First-principles data

B2 YbAg was studied in r2SCAN, where its Raman scattering efficiency of the most intense mode equals 0 ×10⁻⁹ per cm per sr and its spectrally integrated Raman efficiency (all bands) equals 0 ×10⁻⁹ per cm per sr.